Computed values

We ran r2SCAN+rVV10 on TiScH$_4$ (P4/mmm, tetragonal) and found that its cell volume (Z = 1) is 48.18 Å³ and its volume per atom is 8.030 Å³.